Simulation summary

formula, symmetry, theory, remark, result
tetragonal BaMn2Am2O7 (barium manganese americium oxide), I4/mmm, r2SCAN+U, -, net magnetic moment 0.00 μB/formula unit
cubic NbCr3C4 (niobium chromium carbide), Pm-3m, r2SCAN+SOC, another spin order may be lower, total magnetic moment 6.43 μB/formula unit
hexagonal ZrBeSi (zirconium beryllium silicide), P-6m2, r2SCAN, -, net magnetisation 0.00 μB per formula unit
cubic Rb4MoS4 (rubidium molybdenum sulfide), P-43m, r2SCAN+rVV10, another spin order may be lower, net magnetic moment 2.00 μB/formula unit